Simulation summary

CeNiSn2 (Cmcm) by r²SCAN → volume of the unit cell (Z = 4) 369.8 Å³
BaMg2O3 (Cmc21) by r²SCAN → volume of the unit cell (Z = 4) 361.9 Å³